Simulation summary

Task: estimate the r2SCAN+rVV10 result for tetragonal InGaAs2(112) [zincblende (110)] on a tetragonal CuInSe2(110) substrate, fit 2.
Answer: work of separation (WoS) 1.25 J m⁻², distance between the closest film and substrate atoms 2.34 angstrom and dipole at the interface -0.18 eV

Task: estimate the r2SCAN+rVV10 result for P4/mmm NbIr(100) on P21/c La2Si2O7(011) (remark: this method failed a lab check: work of separation).
Answer: work of interfacial separation 1.46 J m⁻²

Task: estimate the r2SCAN+rVV10 result for cubic BaO(100) on a cubic PbTiO3(100) substrate, fit 2.
Answer: work of interfacial separation 1.18 J m⁻², shortest nearest-neighbor distance across the interface 1.82 angstrom and interfacial dipole energy -2.40 eV

Q: What does r2SCAN+rVV10 give for Fm-3m CaS(100) on I-42m Ag2ZnSnS4(001)?
A: The work of interfacial separation is 0.74 J m⁻², the shortest nearest-neighbor distance across the interface is 2.50 angstrom and the interfacial dipole energy is -0.64 eV.

Q: What does r2SCAN+rVV10 give for TiO2(101) [I4_1/amd] on a fluorite-type UN2(110) substrate?
A: The work of interfacial separation is 1.31 J m⁻², the shortest nearest-neighbor distance across the interface is 2.10 angstrom and the interfacial dipole energy is 1.99 eV.

Q: What does r2SCAN+rVV10 give for orthorhombic NbB(010) on a fcc Cu(100) substrate, fit 2?
A: The work of interfacial separation is 3.64 J m⁻², the shortest nearest-neighbor distance across the interface is 2.48 angstrom and the ΔΦ (NbB relative to Cu) is -0.487 eV.

Task: estimate the r2SCAN+rVV10 result for cubic ZnS(100) on a tetragonal Cu2ZnGeS4(001) substrate.
Answer: work of interfacial separation 1.45 J m⁻², shortest nearest-neighbor distance across the interface 2.25 angstrom and interfacial dipole energy 0.74 eV

Q: What does r2SCAN+rVV10 give for cubic Ge(100) on a cubic GaSb(100) substrate?
A: The work of interfacial separation is 1.37 J m⁻², the shortest nearest-neighbor distance across the interface is 2.42 angstrom and the interfacial dipole energy is 0.43 eV.

Task: estimate the r2SCAN+rVV10 result for K(110)/orthorhombic perovskite-type NaTaO3(120) (remark: this method failed a lab check: a work of adhesion's change between two substrates).
Answer: work of separation (WoS) 0.62 J m⁻², work of adhesion (capped at twice the metal surface energy) 0.26 J m⁻² and angle of contact 0 °

Task: estimate the r2SCAN+rVV10 result for fluorite ThO2(111) on a rhombohedral Al4C3(0001) substrate.
Answer: work of interfacial separation 0.658 J m⁻², shortest nearest-neighbor distance across the interface 1.93 angstrom and interfacial dipole energy -0.456 eV

Task: estimate the r2SCAN+rVV10 result for cubic InP(110) on a TiO2(110) [P4_2/mnm] substrate.
Answer: work of interfacial separation 0.45 J m⁻², shortest nearest-neighbor distance across the interface 1.61 angstrom and interfacial dipole energy -0.88 eV

Task: estimate the r2SCAN+rVV10 result for cubic BaZrO3(100) on a monoclinic Ga2O3(100) substrate.
Answer: work of interfacial separation 1.85 J m⁻², shortest nearest-neighbor distance across the interface 2.02 angstrom and interfacial dipole energy -1.43 eV

Task: estimate the r2SCAN+rVV10 result for orthorhombic Sb2S3(100) on a tetragonal AlInP2(100) [zincblende (110)] substrate, fit 4.
Answer: work of interfacial separation 0.517 J m⁻², shortest nearest-neighbor distance across the interface 2.31 angstrom and interfacial dipole energy -0.426 eV

Task: estimate the r2SCAN+rVV10 result for hexagonal Mg(0001) on a bcc V(111) substrate.
Answer: work of interfacial separation 2.44 J m⁻², shortest nearest-neighbor distance across the interface 2.71 angstrom and ΔΦ (Mg relative to V) -0.0393 eV

Q: What does r2SCAN+rVV10 give for tetragonal Si3Ge(112) [diamond structure (110)] on a CdSb-type ZnAs(010) substrate?
A: The work of interfacial separation is 1.97 J m⁻², the shortest nearest-neighbor distance across the interface is 2.34 angstrom and the interfacial dipole energy is 0.48 eV.

Task: estimate the r2SCAN+rVV10 result for Ir(111)/rock salt-type KBr(001) (remark: this method failed a lab check: a work of adhesion's change between two substrates).
Answer: work of separation (WoS) 0.52 J m⁻², work of adhesion (capped at twice the metal surface energy) 0.52 J m⁻² and angle of contact 145 °

Q: What does r2SCAN+rVV10 give for orthorhombic YCuS2(100) on a cubic CrN(100) substrate?
A: The work of interfacial separation is 0.79 J m⁻², the shortest nearest-neighbor distance across the interface is 2.36 angstrom and the interfacial dipole energy is 1.01 eV.

Task: estimate the r2SCAN+rVV10 result for Os(0001)/WC-terminated ζ-Fe2N-type W2C(110).
Answer: work of separation (WoS) 5.00 J m⁻², work of adhesion (capped at twice the metal surface energy) 5.00 J m⁻², angle of contact 68.1 ° and interfacial distance 1.31 angstrom

Q: What does r2SCAN+rVV10 give for Sn(100)/wolframite-type InTaO4(010) (remark: this method failed a lab check: a work of adhesion's change between two substrates)?
A: The work of separation (WoS) is 0.720 J m⁻² and the work of adhesion (capped at twice the metal surface energy) is 0.719 J m⁻².

Q: What does r2SCAN+rVV10 give for cubic BaS(100) on a SiC(110) [F-43m] substrate?
A: The work of interfacial separation is 1.22 J m⁻², the shortest nearest-neighbor distance across the interface is 2.45 angstrom and the interfacial dipole energy is -2.75 eV.

Q: What does r2SCAN+rVV10 give for orthorhombic PbZrO3(011) on a tetragonal SnO2(101) substrate?
A: The work of interfacial separation is 1.35 J m⁻², the shortest nearest-neighbor distance across the interface is 1.98 angstrom and the interfacial dipole energy is -0.268 eV.

Task: estimate the r2SCAN+rVV10 result for Ni(111)/lithiophosphate-type Li3PO4(110) (remark: this method failed a lab check: a work of adhesion's change between two substrates).
Answer: work of separation (WoS) 0.60 J m⁻², work of adhesion (capped at twice the metal surface energy) 0.60 J m⁻² and angle of contact 139 °

Q: What does r2SCAN+rVV10 give for hexagonal AlN(10-10) on a cubic CaSe(100) substrate?
A: The work of interfacial separation is 0.838 J m⁻², the shortest nearest-neighbor distance across the interface is 2.43 angstrom and the interfacial dipole energy is 0.801 eV.

Task: estimate the r2SCAN+rVV10 result for W(110) on TiC(001) (rock salt structure).
Answer: work of separation (WoS) 4.04 J m⁻², work of adhesion (capped at twice the metal surface energy) 4.04 J m⁻², angle of contact 88.1 ° and interfacial distance 1.52 angstrom

Task: estimate the r2SCAN+rVV10 result for D022 NbGa3(001) on a tetragonal ZnGa2Se4(100) substrate (remark: this method failed a lab check: work of separation).
Answer: work of interfacial separation 1.10 J m⁻²

Task: estimate the r2SCAN+rVV10 result for rhombohedral LaAlO3(11-20) on a cubic Bi2Sn2O7(110) substrate.
Answer: work of interfacial separation 1.24 J m⁻², shortest nearest-neighbor distance across the interface 1.89 angstrom and interfacial dipole energy 0.73 eV

Q: What does r2SCAN+rVV10 give for tetragonal MgF2(110) on a tetragonal Bi2O2Se(101) substrate?
A: The work of interfacial separation is 0.420 J m⁻², the shortest nearest-neighbor distance across the interface is 1.99 angstrom and the interfacial dipole energy is 1.08 eV.

Q: What does r2SCAN+rVV10 give for cubic TiC(100) on a bcc Mo(100) substrate?
A: The work of interfacial separation is 5.41 J m⁻², the shortest nearest-neighbor distance across the interface is 2.05 angstrom and the ΔΦ (TiC relative to Mo) is 0.713 eV.

Task: estimate the r2SCAN+rVV10 result for cubic CuI(110) on a tetragonal AgInSe2(110) substrate.
Answer: work of separation (WoS) 0.68 J m⁻², distance between the closest film and substrate atoms 2.34 angstrom and dipole at the interface -0.21 eV

Task: estimate the r2SCAN+rVV10 result for Pm-3m CoAl(110) on Cmcm ZrSi2(021).
Answer: work of interfacial separation 3.33 J m⁻², shortest nearest-neighbor distance across the interface 2.10 angstrom and ΔΦ (CoAl relative to ZrSi2) 0.13 eV

Task: estimate the r2SCAN+rVV10 result for hexagonal Ti(0001) on a 2H-AgAlO2(11-20) substrate (remark: this method failed a lab check: work of separation).
Answer: work of interfacial separation 3.88 J m⁻²